According to GGA-PBEsol, scandium monotelluride (space group P63/mmc) has a cell volume V of 195.3 Å³ and a number of formula units Z of 4.
According to TM, Cd4SnTe5 (space group I4/mmm) has a volume of the unit cell of 555.2 Å³ and a number of atoms in the cell of 20.
At the r2SCAN meta-GGA level, ordered KI1.5Cl0.5 (space group R-3m) shows a cell volume (hexagonal axes) of 809.8 Å³ and a number of atoms in the cell of 18.
At the HSE06 hybrid DFT level, HfMo5Ga2 (space group P-4m2) shows a unit cell volume (8 atoms) of 125.0 Å³ and a volume per atom of 15.62 Å³.